Simulation summary

With r2SCAN+rVV10, we obtain for Sn substituting for V in Sr3V2O8 (space group R-3m) (25% Sn) (remark: doubtful: the cell's symmetry or starting geometry may have kept it from a lower structure) a maximum atom-resolved spin moment of 0.290 Bohr magnetons.

Calculations on NaHgPbSb (space group F-43m) with LDA yield a volume per atom of 26 A^3/atom.

Calculations on Ru7B3 (space group P63mc) with PBEsol with the coupling to phonons yield a γ of 49.86 mJ/(mol K²).

With PBEsol, we obtain for Ta2WCO2 (space group Amm2) a lowest optical phonon frequency at Γ (imaginary shown as negative) of -105.4 cm⁻¹.

Calculations on Zr4SnN2S (space group P-6m2) with r2SCAN yield a volume per atom of 16 A^3/atom.

With r2SCAN, we obtain for CuNbSe2 (space group P21/m) a DOS at E_F of 0.30 per eV per atom.

With PBEsol, we obtain for Cu2InSn (space group Amm2) a speed of sound (longitudinal, polycrystalline) of 3.980 km s⁻¹, a shear sound speed (polycrystalline) of 2.015 km s⁻¹ and a θ_D from elastic constants of 259.3 K.

Calculations on F on Te's site in Cu2MgSiTe4 (space group I-42m) (in the growth that favours it most) with r2SCAN+rVV10 with HSE06 band edges yield a charge-state +1 formation energy (E_F at the VB maximum) of 2.02 eV and a charge-state -1 formation energy (E_F at the VB maximum) of 3.53 eV.

Calculations on Li2ScOsO6 (space group P21/c) with r2SCAN yield a minimum Os–O interatomic distance of 1.87 Å, a minimum Li–O interatomic distance of 1.98 Å and a minimum Sc–O interatomic distance of 2.07 Å.

Calculations on 27H-SiC (space group P3m1) with r2SCAN yield a maximum e_33 over all directions of 0.06 C/m², an effective d_33 along the optimum direction of 0.1 pC/N, a highest piezoelectric d constant for shear deformation of 0.1 pC/N, a hydrostatic piezoelectric strain coefficient (magnitude) of 0.1 pC/N, an effective g_33 along the optimum direction of 1.2 mV m/N and a (k_t²)_max of 0.0 %.

Calculations on ZnPd3O7 (space group R-3) with PBE0 yield a volume per atom of 12 A^3/atom.

With r2SCAN, we obtain for ordered Sr0.5Ca0.5O2 (space group C2/m) a modulus of elasticity in shear of 36.6 GPa, a Young's modulus of 95.0 GPa, a Poisson ratio of 0.30, a density of 3.87 g cm⁻³, an inverse volume compressibility of 68.7 GPa and an A_U of 2.6.

Calculations on an Al vacancy defect in chalcopyrite AgAlS2 (space group I-42d) with r2SCAN with HSE06 band edges yield a reorganisation energy λ for hole capture by a centre of charge -2 of 0.16 eV and an emission FWHM at room temperature for hole capture in charge state -2 of 0.22 eV.

With r2SCAN, we obtain for ScIr2Al (space group P4/mmm) a minimum Ir–Al interatomic distance of 2.69 Å and a minimum Sc–Ir interatomic distance of 2.69 Å.

Calculations on BaVS3 (space group Cmc21) with r2SCAN yield an electron density-of-states effective mass of 5.4 m0, a CB effective density of states at room temperature of 3.1e+20 per cm³, an E(next same-spin CB) − E(lowest CB) of 0.06 eV, a valence-band hole effective mass of 5.2 m0, a m_dh* of 5.1 m0 and a valence band effective density of states N_v at room temperature of 2.8e+20 per cm³.

With PBEsol, we obtain for Rb2CuTaS4 (space group Fddd) a calculated min. direct gap of 2.520 eV.